First-principles data

Ba3VIr2O9 (P63/mmc) by PBE+U (remark: another spin order may be lower) → total magnetic moment per formula unit 0.98 μB